When monoclinic PbBaF₆ in #12 is calculated with r2SCAN+rVV10, the density is 6.68 g/cc, the energy relative to competing phases is 13 meV atom⁻¹ and the cohesive energy per atom is 4.33 eV/atom.

When a nanosheet of rhombohedral SbI₃ in #148 (1 layer) is calculated with PET-OMat-S+D3(BJ) (machine-learned potential), the cleavage energy E_cl is 0.21 J m-2.

When tetragonal Al₅MoTi₂ in #123 is calculated with DFT-r2SCAN, the frequency of the lowest Γ-point optical mode (negative values denote imaginary frequencies) is 136.8 cm-1.

When tetragonal GdB₉ in #123 is calculated with DFT-r2SCAN, the heat of formation is -0.31 eV/atom.